DFT results

With r2SCAN+rVV10, we obtain for Rb2Li2TiSe4 (P42/mcm) a minimum titanium–selenium bond distance d_min of 2.38 Å, a minimum lithium–selenium bond distance d_min of 2.55 Å and a minimum rubidium–selenium bond distance d_min of 3.61 Å.
With r2SCAN+rVV10, we obtain for ZrRuS4 (Pnma) (no spin) a density of 4.75 g/cm³ and an atomisation energy per atom of 5.22 eV atom⁻¹.
With PBEsol, we obtain for Ta3MoSi2C2 (P3m1) (at the lattice parameters of Ta3MoGa2C2) a phonon-limited in-plane resistivity ρ_ab at 300 K of 33.83 μΩ·cm, a phonon-limited resistivity along the c axis at 300 K of 80.19 μΩ·cm, a λ_ep of 0.789 and an electron mean free path λ (300 K) of 3.425 nm.
With r2SCAN+D3(BJ), we obtain for SbPTe (P4/nmm) a V/N of 25.0 Å^3/atom.
With r2SCAN, we obtain for In12Ga7Sn (R-3) a Sn-site V_zz of -3.33 ×10²¹ V/m² and an asymmetry parameter of the electric field gradient at Sn of 0.00.
Calculations on a niobium dopant on a tungsten site (Nb_W) in Li2W2O7 (P-1) (2i Wyckoff site with reduced coordinates (0.19, 0.95, 0.84)) with r2SCAN with HSE06 band edges yield a no-phonon line energy for electron trapping by the defect in charge state 0 of 3.48 eV, an E_rel (e⁻ capture at q = 0) of 1.36 eV, an avg. phonon energy (e⁻ capture at q = 0) of 61 meV, a lower limit on the Huang–Rhys factor for electron capture by a center of charge 0 of 22.2, a classical ΔE_b for nonradiative electron capture at charge 0 of 0.82 eV and a PL peak position for radiative electron capture by the 0 charge state of 2.11 eV.
Calculations on holes in NiSiTe (Pca21) with r2SCAN + spin-orbit coupling (remark: The undoped crystal's own electrons and holes change the coefficient by 10 μV/K or more up to 10²¹ per cm³ at 300 K, up to 10²¹ at 600 K and up to 10²¹ at 900 K, and the second set's often at heavier doping and lower temperature too. Those values hang on the overlap, and on giving electrons and holes the same relaxation time. r2SCAN can close a real gap. HSE06 gives these bands no gap) yield a thermopower at 300 K for a doping level of 1e+18 cm⁻³ of 41 μV K⁻¹, a thermopower at 300 K for a doping level of 1e+19 cm⁻³ of 41 μV K⁻¹, a thermopower at 300 K for a doping level of 1e+20 cm⁻³ of 44 μV K⁻¹ and a thermopower at 300 K for a doping level of 1e+21 cm⁻³ of 48 μV K⁻¹.
Calculations on RbLaGeSe4 (P21) with HSE06 yield a theoretical smallest direct band-gap energy E_g,dir of 2.63 eV and a bandgap calculated with spin–orbit coupling (SOC) of 2.47 eV.